First-principles data

zinc-blende InP in F-43m, no. 216, complex formed by a Mg substitutional on In and an In vacancy; DFT-HSE06 (remark: Mg_In–v_In can rearrange into a lower defect; shallow levels aren't counted); lowest stable charge state q_min -3 e